{"formula": "VMoGeSi3", "sg": "Amm2", "xc": "PET-OMAD-S (machine-learned potential)", "cell volume V (Z = 2) [Å³]": 159.8, "volume per atom [Å³]": 13.32}
{"formula": "Al₂SbAs", "sg": "P4̄m2, #115", "xc": "PET-OMat-S+D3(BJ) (machine-learned potential)", "unit cell volume [Å³]": 103.4, "number of formula units Z": 1}
{"formula": "Y₃As₂Bi", "sg": "P3̄m1, #164", "xc": "rev-vdW-DF2", "cell volume V (Z = 1) [Å³]": 160.1}
{"formula": "BaBe₄As₂Se₂", "sg": "Amm2, #38", "xc": "rev-vdW-DF2", "volume of the unit cell (18 atoms) [Å³]": 379.3}
{"formula": "Fe₂Pt₄Ni₃", "sg": "C2/m, #12", "xc": "DFT (PBEsol)", "cell volume (Z = 2) [Å³]": 231.3, "volume per atom [Å³]": 12.85}
{"formula": "CsGa(SeO4)2", "sg": "R-3", "xc": "r²SCAN+rVV10", "conventional cell volume (hexagonal axes) [Å³]": 562.7, "number of formula units Z": 3}
{"formula": "CaH2", "sg": "P4/nmm", "xc": "r2SCAN meta-GGA", "volume of the conventional unit cell (Z = 2) [Å³]": 72.63, "volume per atom [Å³]": 12.10}
{"formula": "LiGeCl3", "sg": "R3c", "xc": "r2SCAN meta-GGA", "unit cell volume (hexagonal axes) [Å³]": 684.0, "number of formula units Z": 6}
{"formula": "Mg3In2Ga3", "sg": "C2/m", "xc": "MACE-MPA-0 (machine-learned potential)", "conventional cell volume (16 atoms) [Å³]": 342.8, "volume per atom [Å³]": 21.42}
{"formula": "Hf₂ZrS₂Se₄", "sg": "C2/m, #12", "xc": "MACE-MPA-0+D3(BJ) (machine-learned potential)", "unit-cell volume (18 atoms) [Å³]": 419.1}
{"formula": "Cu₂Cd₂Zn₅GeS₁₀", "sg": "Pmm2, #25", "xc": "r²SCAN+rVV10", "conventional cell volume (20 atoms) [Å³]": 399.8}
{"formula": "MnAl₂", "sg": "I4/mmm, #139", "xc": "r2SCAN meta-GGA", "cell volume [Å³]": 84.78, "number of formula units Z": 2, "volume per atom [Å³]": 14.13}
{"formula": "L12 FePd₃", "sg": "Pm3̄m, #221", "xc": "MEAM (force field)", "unit cell volume [Å³]": 56.92, "number of atoms in the cell": 4}
{"formula": "La₃P₂S", "sg": "I4/mmm, #139", "xc": "r2SCAN meta-GGA", "unit cell volume (12 atoms) [Å³]": 325.2}
{"formula": "CaC2", "sg": "R-3m", "xc": "r²SCAN+rVV10", "cell volume V (hexagonal axes, 27 atoms) [Å³]": 373.4}
{"formula": "Ba₅Te₃I₄", "sg": "C2/m, #12", "xc": "r2SCAN meta-GGA", "unit cell volume [Å³]": 1144, "number of atoms in the cell": 24, "volume per atom [Å³]": 47.66}
{"formula": "ordered Ge₀.₂₅Si₀.₇₅", "sg": "C2/m, #12", "xc": "r2SCAN meta-GGA", "conventional cell volume (16 atoms) [Å³]": 331.2}
{"formula": "211 MAX phase Ti₂AlC", "xc": "rMS-RPBEl", "cell volume V (Z = 2) [Å³]": 112.3}
{"formula": "zinc blende cadmium(II) telluride", "xc": "PET-OMAD-S (machine-learned potential)", "unit cell volume (Z = 4) [Å³]": 274.1, "volume per atom [Å³]": 34.27}
{"formula": "Ag2GeSe2S", "sg": "Cmc21", "xc": "HSE06+D3", "unit-cell volume [Å³]": 561.4, "number of formula units Z": 4, "volume per atom [Å³]": 23.39}
{"formula": "K₄LaNp₃O₁₂", "sg": "C2/m, #12", "xc": "r²SCAN+U", "volume of the unit cell [Å³]": 648.4, "number of formula units Z": 2, "volume per atom [Å³]": 16.21}
{"formula": "MnRh₂In", "sg": "R3̄m, #166", "xc": "SevenNet-0 (machine-learned potential)", "unit cell volume (hexagonal axes, Z = 3) [Å³]": 187.5}
{"formula": "MnNi6In", "sg": "P4/mmm", "xc": "MS2", "remark": "doubtful", "unit cell volume [Å³]": 93.37, "number of formula units Z": 1}
{"formula": "B19 TiPd", "sg": "Pmma, #51", "xc": "HSE06 hybrid DFT", "cell volume V [Å³]": 62.20, "number of formula units Z": 2}